First-principles data

| Formula | Space group | Theory | Remark | Result |
|---|---|---|---|---|
| KSi₂O₄(OH) (potassium hydrogen disilicate) | C2/m, no. 12 | r²SCAN shifted to the HSE06 gap | - | onset of direct absorption at 1 per μm 7.11 eV; calculated onset above band gap 0.48 eV; onset of direct absorption at 10 per μm 8.81 eV; direct absorption at 589 nm 0.00 per μm; efficiency of an ideal solar cell 0.5 μm thick by direct absorption 0.0 % |
| CoPt(001) on a RuSe₂(100) substrate | - | r²SCAN+rVV10 with HSE06 band edges | this method failed a lab check: a barrier's change between two metals on one substrate | electron barrier -0.101 eV; hole barrier 1.33 eV |